When GeS$_8$Sn$_3$ (No. 10) is calculated with PBE+D3(BJ), the volume of the unit cell is 260.8 Å³ and the number of formula units Z is 1.
We ran PET-OMAD-S (machine-learned potential) on C$_4$Si$_3$Ti (No. 38) and found that its volume of the unit cell is 176.5 Å³ and its number of atoms in the cell is 16.
We ran MACE-MPA-0 (machine-learned potential) on Co$_3$Cu$_3$Pt$_2$ (No. 99) and found that its volume of the unit cell (8 atoms) is 101.7 Å³.
When NbNi3Te4 (P-43m) is calculated with DFT (PBEsol), the volume of the unit cell (8 atoms) is 181.3 Å³.
When C$_{10}$H$_6$F$_4$O$_4$ (No. 14) is calculated with r²SCAN+rVV10, the volume of the unit cell (Z = 2) is 471.8 Å³.
We ran DFT (PBEsol) on MgOZr$_3$ (No. 221) and found that its volume of the unit cell (Z = 1) is 89.07 Å³.
When CsRbS$_4$Sc$_2$ (No. 187) is calculated with WC, the volume of the unit cell is 193.2 Å³ and the number of formula units Z is 1.
When CrN2 (P63/mmc) is calculated with DFT (PBEsol), the volume of the unit cell (Z = 2) is 45.94 Å³.
We ran r²SCAN+D3(BJ)-ATM on Cs2PdH6 (Fm-3m) and found that its volume of the unit cell is 711.8 Å³, its number of atoms in the cell is 36 and its volume per atom is 19.77 Å³.
We ran DFT (PBEsol) on α-Pt$_2$Si and found that its volume of the unit cell (6 atoms) is 85.40 Å³.
When tetragonal NbHfO4 (P-4m2) is calculated with MACE-MPA-0 (machine-learned potential), the volume of the unit cell (6 atoms) is 66.34 Å³ and the volume per atom is 11.06 Å³.
When Sc3Au2Al3Zn (Cm) is calculated with r2SCAN meta-GGA, the volume of the unit cell is 324.9 Å³ and the number of formula units Z is 2.
We ran PET-OMat-S (machine-learned potential) on N$_2$TaY (No. 194) and found that its volume of the unit cell is 97.37 Å³, its number of atoms in the cell is 8 and its volume per atom is 12.17 Å³.
When FeO (No. 12) is calculated with r²SCAN+U, the volume of the unit cell (Z = 4) is 83.12 Å³.
We ran r²SCAN+rVV10 on TlCl (Immm) and found that its volume of the unit cell (Z = 6) is 342.5 Å³.
When LiVSe3 (Cm) is calculated with BEEF-vdW, the volume of the unit cell (Z = 2) is 271.8 Å³.
When Ru2FeSi (Fm-3m) is calculated with r²SCAN+rVV10, the volume of the unit cell (16 atoms) is 201.1 Å³.
We ran HSE06 hybrid DFT on γ-O$_2$Te (No. 19) and found that its volume of the unit cell (12 atoms) is 197.3 Å³ and its volume per atom is 16.44 Å³.
We ran vdW-DF-cx on CrCuNiS$_4$ (No. 23) and found that its volume of the unit cell is 253.7 Å³ and its number of formula units Z is 2.
When Al$_4$In$_2$P$_3$Sb$_3$ (No. 156) is calculated with MACE-MPA-0 (machine-learned potential), the volume of the unit cell is 319.7 Å³ and the number of atoms in the cell is 12.
We ran DFT (PBEsol) on GaO$_2$Pd (No. 166) and found that its volume of the unit cell (hexagonal axes, 12 atoms) is 134.6 Å³ and its volume per atom is 11.21 Å³.
When F$_{12}$InK$_6$ (No. 148) is calculated with r2SCAN meta-GGA, the volume of the unit cell (hexagonal axes, 57 atoms) is 1085 Å³.
When I$_6$Se$_2$Sr$_6$Te (No. 12) is calculated with MACE-MPA-0+D3(BJ) (machine-learned potential), the volume of the unit cell (30 atoms) is 1162 Å³.
When AlGa$_2$In$_2$N$_5$ (No. 119) is calculated with DFT (PBE), the volume of the unit cell is 262.4 Å³ and the number of formula units Z is 2.
When PdPtS$_2$Te$_2$ (No. 6) is calculated with rev-vdW-DF2, the volume of the unit cell is 124.2 Å³ and the number of formula units Z is 1.
When AuSn$_3$ (No. 221) is calculated with PBEsol+D3, the volume of the unit cell (Z = 1) is 92.73 Å³ and the volume per atom is 23.18 Å³.
We ran PET-OMat-S+D3(BJ) (machine-learned potential) on CdMg$_2$Te$_4$Zn (No. 82) and found that its volume of the unit cell is 514.6 Å³ and its number of atoms in the cell is 16.
We ran r2SCAN meta-GGA on Al$_3$Ge$_4$Ni$_3$ (No. 229) and found that its volume of the unit cell (Z = 4) is 588.4 Å³.
When β-Li$_2$O$_3$Ti is calculated with DFT (PBE), the volume of the unit cell is 433.6 Å³ and the number of atoms in the cell is 48.
We ran r2SCAN meta-GGA on Mn3RhAs4 (P2/m) and found that its volume of the unit cell (8 atoms) is 138.2 Å³.
We ran r2SCAN meta-GGA on As$_2$HNa$_5$ (No. 38) and found that its volume of the unit cell is 384.0 Å³ and its number of atoms in the cell is 16.
We ran r2SCAN meta-GGA on Ga$_2$InN$_6$Sc$_3$ (No. 8) and found that its volume of the unit cell is 262.6 Å³ and its number of formula units Z is 2.